[HSE06 under pressure (with r²SCAN+rVV10's cells and pressures)] zinc-blende AgI: HSE06 gap's slope with the logarithm of the volume = 0.19 eV, least direct HSE06 gap's slope with the logarithm of the volume = 0.19 eV
[HSE06 under pressure (with r²SCAN's cells and pressures)] CaP₃ (space group #2): HSE06 gap's slope with the logarithm of the volume = 4.04 eV, least direct HSE06 gap's slope with the logarithm of the volume = 4.04 eV
[HSE06 under pressure (with r²SCAN+rVV10's cells and pressures)] Cs₂PdI₆ (space group #225): HSE06 gap's slope with the logarithm of the volume = 3.15 eV, least direct HSE06 gap's slope with the logarithm of the volume = 3.05 eV